| Formula | Space group | Functional | Result |
|---|---|---|---|
| Na₂W₃O₉ (sodium tungsten oxide) | No. 164 | r²SCAN | volume of the conventional unit cell (Z = 1) 170.8 Å³ |
| PtIrBr₇ (platinum iridium bromide) | No. 2 | r²SCAN+rVV10 | unit cell volume (Z = 2) 487.6 Å³ |